Calculated properties

DFT (r2SCAN) gives VRu₂Ir in Amm2 a magnetisation of 0.063 T and a spin polarisation at Fermi level of 2 %.
r2SCAN+U predicts that CaIrO3-type Fe₂O₃ has a magnetisation of 0.00 T and a lead of parallel spins over the best other order of -174 meV per magnetic atom. Measurements on Fe2O3 (maghemite) find a saturation magnetisation of 0.52 T.
r2SCAN+U predicts that Bi2MnCrO6 in P1 has a magnetisation of 0.66 T.
DFT (r2SCAN) gives Am3SbO3 in C2/m a magnetisation of 1.51 T and a spin polarisation at Fermi level of 91 %.
DFT (r2SCAN) gives CrCoNi₁₄ in Amm2 a magnetisation of 0.97 T and a spin polarisation at Fermi level of -55 %.
r2SCAN+rVV10 gives PuCl2F2 in Cmmm a magnetisation of 0.43 T.
r2SCAN+rVV10 predicts that RbNpSnTe₃ in P2₁/m has a magnetisation of 0.20 T.
DFT (r2SCAN) gives FeNiIrGa in F-43m a magnetisation of 0.92 T and a spin polarisation at Fermi level of -58 %.
DFT (r2SCAN) gives Y₃CuGa₂ in Pnma a magnetisation of 0.068 T and a spin polarisation at Fermi level of 0.0 %.
DFT (r2SCAN) predicts that ZrSi₆₄ in P4̄3m has a magnetisation of 0.019 T and a spin polarisation at Fermi level of -63 %.
r2SCAN+U predicts that Ba₂Cu₃O₄Br₂ in I4/mmm has a magnetisation of 0.051 T.
DFT (r2SCAN) gives Sr8Rh3NbO16 in I-42m a magnetisation of 0.060 T and a spin polarisation at Fermi level of -92 %.
DFT (r2SCAN) predicts that La₃Mg₂Rh₃ in P6₃/mcm has a magnetisation of 0.040 T and a spin polarisation at Fermi level of -3 %.
DFT (r2SCAN) predicts that TaMoFe4 in F-43m has a magnetisation of 1.43 T and a spin polarisation at Fermi level of -6 %.
r2SCAN+U gives Li₄Fe₂Cr₃Ti₃O₁₆ in P1 a magnetisation of 0.083 T.
DFT (r2SCAN) predicts that U₂OsAl₃ in P6₃/mmc has a magnetisation of 0.59 T and a spin polarisation at Fermi level of 73 %.